DFT results

At the r²SCAN level, a defect pair of an Al-on-Zn substitution and a Zn vacancy in IGZO in P2/m (chemically ordered alloy) (remark: the host may rearrange around Al_Zn–v_Zn(+2); a lower state of Al_Zn–v_Zn(+2) may be missing; the host may rearrange around v_Zn(+1); a lower state of v_Zn(+1) may be missing) shows a pairing energy (Al_Zn[+1] + V_Zn[+1] → (Al_Zn-V_Zn)[+2], energy cost of separating the pair) of 0.12 eV.

At the r2SCAN+rVV10 with HSE06 band edges level, tetragonal SnO₂(100) on cubic BaTe(100) shows an Ev(film) - Ev(substrate) of -2.24 eV and an Ec(film) - Ec(substrate) of -1.44 eV.

According to r2SCAN+U, AgCoTeO6 in Cc has an elastic constant C44 of 34.8 GPa, an elastic constant C55 of 32.5 GPa, an elastic constant C66 of 74.9 GPa, an elastic constant C15 of 10.7 GPa, an elastic constant C25 of 2.5 GPa and an elastic constant C35 of 13.7 GPa.

At the r²SCAN level, Co₄ZnGa₅ in P4/mmm shows a density of states at the Fermi level of 0.27 per eV per atom.

According to r²SCAN, CaPtGa₃ in I4mm has an EFG Vzz (Ca) of 2.21 ×10²¹ V/m², an asymmetry parameter of the electric field gradient at Ca of 0.00, a magnitude of e²qQ/h at the Ca site of 2.18 MHz and a highest-frequency Ca NQR line of 0.468 MHz.

At the r²SCAN level, Ag2MgSiS4 in Pmn21 shows a net spin moment of 0.0 Bohr magnetons per atom.

At the r²SCAN level, beta-niobium monohydride shows an elongation of the Wulff shape of 1.02, a Wulff shape flatness of 1.08, a percentage of total facet area from the dominant form in the equilibrium morphology of 38.5 %, a ⟨γ⟩_Wulff of 2.09 J/m², a formation energy at a particle size of 5 nm of -0.109 eV/atom and a sphericity (Wulff construction) of 0.95.

According to r²SCAN, PdPt₄S₈ in R3̄m (calculated at 600 K) has a cutoff frequency for 50% of the phonon heat transport of 49 cm^-1 and a cutoff frequency for 90% of the phonon heat transport of 191 cm^-1.

According to GGA-PBEsol, CaMgHg₂Zn₃S₇ in Cm (under an applied pressure of 2 GPa) has a mean atomic volume of 22 Å³ per atom.

At the HSE06+SOC level, electrons in AuAlTe2 in Ibam shows a S (300 K, doping 1e+18 cm⁻³) of -311 uV/K, a S (300 K, doping 1e+19 cm⁻³) of -134 uV/K and a S (300 K, doping 1e+20 cm⁻³) of -36 uV/K.

According to r²SCAN, Aurivillius-phase Bi₂W₂O₉ in Pbcn has a max. phonon frequency of 1025 cm^-1, a centroid of the phonon DOS of 351 cm^-1, a Debye temperature θD from the average phonon frequency of 673 K, a largest gap in the phonon spectrum of 0 cm^-1, a zero-point energy correction of 65.2 meV per atom and a mass-specific isochoric heat capacity at 298 K of 0.268 J g⁻¹ K⁻¹.

According to HSE, Ag₂ZnSiO₄ in Pc has a calculated smallest direct gap of 2.33 eV and a calculated band gap including spin-orbit coupling of 2.17 eV.